r2SCAN+rVV10 run on Ba2GeAsP (P21/m) finished: mean Bader effective charge QB of Ba = 1.30 e, mean Bader effective charge QB of Ge = -0.13 e, mean Bader effective charge QB of As = -1.33 e, mean Bader effective charge QB of P = -1.15 e
r2SCAN run on amorphous W40Ni25P25B10 (remark: a learned potential made the glass) finished: mass density = 12.2 g/cm³
r2SCAN with HSE06 band edges run on wurtzite-derived Mg2SbN3, Li incorporated on the Mg sublattice (remark: further charges may be stable) finished: luminescence band width at 300 K for capture of an electron by the defect with charge 0 = 0.49 eV
r2SCAN+U run on Fe3(BO3)2 (Pnnm) finished: specific heat capacity at constant volume cV (T = 298 K) = 0.645 J/g·K
r2SCAN run on Ca3Au2 (No. 148) finished: bulk modulus K = 42 GPa
r2SCAN run on PuPdPH (No. 187) finished: density of states at the Fermi energy including spin-orbit interaction = 0.74 per eV per atom
r2SCAN run on Ni2IrZn4 (No. 139) finished: width of the hyperbolic frequency range = 0.00 eV, mean imaginary part of the interband dielectric function from 800 to 2500 nm = 24
r2SCAN shifted to the HSE06 gap run on CuCdGaS3 (Cm) finished: refractive index nb at 589 nm = 2.58, index of refraction for a-polarized light (589 nm) = 2.74, refractive index along c* at a wavelength of 589 nm = 2.83
r2SCAN run on Ba2AuGa3 (No. 69) finished: C44 = 17.6 GPa, C55 = 20.5 GPa, C66 = 19.4 GPa
PBEsol run on ordered Hf0.5Zr0.5O2 (No. 115) finished: lowest optical phonon frequency at Γ (imaginary shown as negative) = 98.34 1/cm, c-axis lattice thermal conductivity at 300 K = 3.368 W m⁻¹ K⁻¹
HSE06 run on Ti2TeS2 (No. 11) finished: maximum magnitude of the atomic-sphere moment μ(Ti) = 0.76 Bohr magnetons
PBE0 run on 1T-VCl2 (remark: in its own antiferromagnetic order) finished: net magnetization = 0.0 Bohr magnetons per atom